DFT results

r2SCAN+rVV10 run on Ca3Bi2O (Cmcm) finished: highest ²⁰⁹Bi NQR frequency = 145.1 MHz